DFT results

## tetragonal Ti5Fe4Ir (space group P4/mmm), 193Ir Mössbauer spectrum
r2SCAN results
isomer shift at Ir nuclei with respect to a metallic Ir absorber: 1.37 mm/s